DFT results

[r2SCAN] GaCrV3Se8 (space group R3m): ab-plane effective electron mass = 0.43 mₑ, electron effective mass m_e* along the c direction = 0.39 mₑ
[r2SCAN] ordered Ta0.5Nb1.5S3 (space group P6_322): ab-plane effective electron mass = 0.95 mₑ, electron effective mass m_e* along the c direction = 0.59 mₑ
[r2SCAN+rVV10] C8H16N4S2 (space group P-1): effective mass m_n* for electrons 3° away from the a axis = 2.5 mₑ, effective electron mass at 7° to the c direction = 14 mₑ
[r2SCAN+U] SrMnF4 (space group Cmc2_1): electron effective mass m_e* along the c direction = 0.60 mₑ, electron effective mass along b = 0.60 mₑ, electron effective mass along a = 0.62 mₑ
[r2SCAN+rVV10] C26H38N6S2 (space group P-1): electron effective mass at 13° from the b axis = 1.5 mₑ, effective mass m_n* for electrons 10° away from the a axis = 5.9 mₑ
[r2SCAN+rVV10] Hg2ZnTe3 (space group Cc): effective mass m_n* for electrons 10° away from the a axis = 0.028 mₑ, electron mass transverse to that direction = 0.030 mₑ
[r2SCAN+rVV10] Sr2CaSe3 (space group Immm): electron effective mass along a = 0.39 mₑ, electron effective mass m_e* along the c direction = 0.40 mₑ, electron effective mass along b = 0.41 mₑ
[r2SCAN+rVV10] Nb3SI4Br3 (space group P3m1): ab-plane effective electron mass = 5.4 mₑ, electron effective mass m_e* along the c direction = 1.3 mₑ
[r2SCAN+rVV10] YScSe3 (space group R3c): ab-plane effective electron mass = 1.5 mₑ, electron effective mass m_e* along the c direction = 2.5 mₑ
[r2SCAN+U] Ba2VO4 (space group P2_1/c): electron effective mass along b = 2.5 mₑ, effective mass m_n* for electrons 22° away from the a axis = 15 mₑ, electron effective mass along a direction 22° from the reciprocal axis c* = 30 mₑ
[r2SCAN] Ba2CuTeO6 (space group C2/m): electron effective mass along b = 4.1 mₑ, effective electron mass at 2° to the c direction = 6.3 mₑ
[r2SCAN+rVV10] TbSeBr (space group Pmmn): electron effective mass along a = 0.53 mₑ, electron effective mass m_e* along the c direction = 0.89 mₑ, electron effective mass along b = 1.5 mₑ
[r2SCAN] CuTaO3 (space group Pnma): electron effective mass along a = 0.54 mₑ, electron effective mass along b = 0.64 mₑ, electron effective mass m_e* along the c direction = 0.86 mₑ
[r2SCAN] BiGa2OF7 (space group Imm2): electron effective mass m_e* along the c direction = 0.84 mₑ, electron effective mass along b = 0.90 mₑ, electron effective mass along a = 1.1 mₑ
[r2SCAN+rVV10] C14H14F2N2NiO10S2 (space group P-1): effective electron mass at 16° to the a* axis = 2.6 mₑ, conduction-band effective mass at 9° from [011] = 3.7 mₑ, conduction-band effective mass at 17° from [01−1] = 11 mₑ
[r2SCAN+rVV10] Rb2Cd3Br8 (space group C2/m): electron effective mass along b = 0.35 mₑ, electron effective mass m_e* along the c direction = 0.40 mₑ, m_e* (⊥ bc) = 0.44 mₑ